formula; space group; functional; ΔHf [eV atom⁻¹]
ordered Ba₀.₅Sr₀.₅Pt₄B; P6/mmm, #191; r²SCAN; -0.70